ZnAl3GeN5 in P1 was studied in DFT-r2SCAN, where its unit-cell volume (10 atoms) equals 107.8 Å³.
HfNb2C3 in I4/mmm was studied in DFT-r2SCAN, where its cell volume (Z = 2) equals 139.4 Å³ and its volume per atom equals 11.62 Å³.
Within DFT-HSE06, Mg3Al3N5 in Pc, monoclinic is found to have a unit cell volume of 490.2 Å³ and a number of formula units Z of 4.
HfCoCuSn in F-43m, cubic was studied in DFT-r2SCAN, where its volume of the unit cell (Z = 4) equals 246.4 Å³.
Within r2SCAN+rVV10, BiCu2O4 in I41/a is found to have a cell volume (Z = 4) of 320.6 Å³ and a volume per atom of 11.45 Å³.
Within DFT-r2SCAN, Ag3BaS2F in P-6m2, hexagonal is found to have a unit-cell volume (Z = 1) of 154.6 Å³ and a volume per atom of 22.08 Å³.
SbGaO2Se in P4mm, tetragonal was studied in DFT-HSE06, where its unit cell volume equals 81.87 Å³ and its number of formula units Z equals 1.
Ca2AsCl in C2/c was studied in r2SCAN+rVV10, where its cell volume (32 atoms) equals 828.2 Å³ and its volume per atom equals 25.88 Å³.
Ti2GeSiO8 in C2 was studied in DFT (LDA), where its unit cell volume equals 451.1 Å³ and its number of atoms in the cell equals 24.
KSr2PuO6 in P21/c was studied in DFT-r2SCAN, where its volume of the conventional unit cell equals 326.6 Å³ and its number of formula units Z equals 2.
Ga5Al2SbAs6 in R3m was studied in GFN1-xTB (tight binding), where its cell volume V (hexagonal axes) equals 1009 Å³ and its number of formula units Z equals 3.
HfTiNbSn in P4mm was studied in r2SCAN+SOC, where its unit cell volume equals 77.91 Å³ and its number of atoms in the cell equals 4.